According to GGA-PBEsol, the cesium thallium vanadium selenide Cs2TlVSe4 (space group I-42m) (uniaxially strained by -1.5% along [110]) has a lowest optical-branch frequency at the BZ center (negative for an imaginary mode) of 31.64 cm^-1.